1. TaTe2 (tantalum ditelluride) (P63/mmc), free-standing 2D crystal, 3L: PBE+D3(BJ) cleavage energy Ecl 0.71 J m⁻²